crystal  symmetry  system  functional  remark  result
La3N6TaZr2  C2/m, no. 12  -  r²SCAN  -  La 5d projected DOS at the Fermi level (states/eV per La atom) 0.58; La 4f projected DOS at the Fermi level (states/eV per La atom) 0.11; Zr 4d projected DOS at the Fermi level (states/eV per Zr atom) 0.29; Ta 5d projected DOS at the Fermi level (states/eV per Ta atom) 0.37; N 2p projected DOS at the Fermi level (states/eV per N atom) 0.075
HgMg2Se5Zn2  I-4m2, no. 119  -  r2SCAN and r2SCAN+rVV10  -  maximum Pockels coefficient r_max 6.42 pm/V; maximum electro-optic figure of merit n³r 94.0 pm/V; highest n³r normalized by the relative permittivity in the field direction 8.48 pm/V
AcBi2BrO4  P4/mmm, no. 123  -  r²SCAN  -  density-of-states mass of conduction electrons 0.32 m0; Nc at room temperature 4.6e+18 cm⁻³; energy separation between the two lowest conduction bands 1.90 eV; effective mass of holes 1.2 m0; hole DOS effective mass 2.1 m0; effective density of states for holes at room temperature 7.5e+19 cm⁻³
MnS5Sr2Zr  Cmc21, no. 36  -  r2SCAN and PBEsol+U  signs depend on the cell's orientation  piezoelectric coefficient e15 0.29 C m⁻²; piezoelectric coefficient e24 0.10 C m⁻²; piezoelectric coefficient e31 0.27 C m⁻²; piezoelectric coefficient e32 0.45 C m⁻²; piezoelectric coefficient e33 0.95 C m⁻²
Sc6HfZr5  C2/m  -  r²SCAN  -  ε2 at 0.5 eV excluding the intraband (Drude) term 73; ε2 at 0.75 eV excluding the intraband (Drude) term 47; ε2 at 1 eV excluding the intraband (Drude) term 38; ε2 at 1.25 eV excluding the intraband (Drude) term 31; ε2 at 1.5 eV excluding the intraband (Drude) term 25; ε2 at 2 eV excluding the intraband (Drude) term 14
YRuF6  C2/m  -  r²SCAN  -  me* along b 3.3 m0
SSeSnSr  Pmm2, no. 25  -  HSE06  -  calculated electronic band gap 0.59 eV
MgZnSe2  Pmn21  -  r2SCAN+rVV10 shifted to the HSE06 gap  -  na(589 nm) 2.38; n (E ∥ b, λ = 589 nm) 2.36; index of refraction for c-polarized light (589 nm) 2.39
Cu4KNb2S8Tl  Pm, no. 6  -  SevenNet-0 (machine-learned potential)  -  volume per atom 24.5 Å³ per atom
BaGa4O7  Pmn21, no. 31  H_i  HSE06  -  (−/+) thermodynamic transition level above the valence band edge 4.26 eV; (−/+) thermodynamic transition level below the conduction band edge 0.32 eV
CuLaO3Rb  C2/m, no. 12  -  r²SCAN  -  formation energy relative to the convex hull 0.0 meV atom⁻¹; E_coh 5.04 eV per atom; mass per unit volume 5.69 g/cc
Ta2AgPdAl2  C2/m  on the lattice of Ta2CuPdAl2  PBEsol  -  calculated electronic band gap 0.00 eV
Ir2MnV  P4/mmm, no. 123  -  r²SCAN  -  magnitude of the V spin magnetic moment with spin-orbit coupling 1.09 μ_B; magnitude of the Mn spin magnetic moment with spin-orbit coupling 3.15 μ_B; total spin magnetic moment with spin-orbit coupling 1.89 μB per formula unit
Sc2SbS  R3m  -  r²SCAN  -  avg. Im ε_inter for λ from 800 to 2500 nm 13
Ba2O7Si2Zn (110) surface  C2/c, no. 15  O termination above O and Si  r²SCAN  -  calculated surface electronic gap 3.95 eV
AgBiCu2F8  I422, no. 97  -  r²SCAN  -  magnitude of the Cu spin magnetic moment with spin-orbit coupling 0.75 μ_B
BaWO4(001) on top of Sb2S3(100)  -  -  r2SCAN+rVV10 with HSE06 band edges  -  valence band discontinuity ΔEv (positive if higher in the film) -2.35 eV; conduction band discontinuity ΔEc (positive if higher in the film) 2.08 eV
Pb4Se2SnTe3 (100) surface  Imm2, no. 44  film thickness 8.9 Å  optB88-vdW  -  VBM depth below vacuum 4.75 eV
BaCaO12P4  P21/c, no. 14  -  r²SCAN  -  Ca quadrupolar coupling magnitude 2.27 MHz; highest Ca NQR frequency 0.455 MHz
Ir4TiZn3  I4/mmm, no. 139  -  r²SCAN  -  DOS at EF 0.33 per eV per atom
CaLi4As2  C2/m  on the lattice of CaLi4P2  DD-RSH-CAM  -  calculated electronic band gap 1.51 eV
Ca2MoO6Ta  P21/c, no. 14  evaluated at temperature T = 600 K  r2SCAN+U  -  median heat-carrier MFP 19 nm; median vg of heat-carrying phonons 3.3 km s⁻¹; median τ of heat-carrying phonons 4.7 ps
Li2NaP2Y  P-3m1, no. 164  -  PBEsol  -  lowest ω_opt(Γ) (< 0 if imaginary) 139.8 cm-1
β-MnO5Te2  -  -  r2SCAN+U and HSE06  -  ε∞ 4.11; ionic dielectric constant 10.7; real part of the refractive index 2.03; Δn 0.064; sub-gap reflectivity R 0.115; electronic dipole polarizability 15.1 Å³ per formula unit